Calculated properties

Compound & Space group & Functional & Result \\
\hline
Heusler TiNi2Ga & Fm-3m, cubic & DFT (LDA) & unit cell volume 190.7 Å³; number of formula units Z 4 \\
SnPtS2Se2 & P-3m1, trigonal & PBE+D3(BJ) & unit cell volume (6 atoms) 127.6 Å³ \\